Calculated properties

Task: estimate the HSE06+SOC result for Al0.125Ga0.875P0.6875Sb0.3125/GaAs (substrate: GaAs(001)).
Answer: valence band offset E_v(Al0.125Ga0.875P0.6875Sb0.3125) − E_v(GaAs) 0.118 eV, theoretical energy gap of Al0.125Ga0.875P0.6875Sb0.3125 1.480 eV and theoretical energy gap of GaAs 1.304 eV